Simulation summary

PET-OMAD-S (machine-learned potential) predicts that Zr4CN (Cmmm) (+2% biaxial strain in the (010) plane) (remark: without LO-TO splitting) has a highest-frequency Γ mode without LO–TO splitting of 594 1/cm. r²SCAN+rVV10 gives TaOSCl7 (Pnma) an energy above the convex hull of 0.0 meV/atom, a cohesive energy of the solid of 3.63 eV/atom, a crystal density of 3.12 g/cc and a SOC-corrected formation energy of -1.281 eV/atom.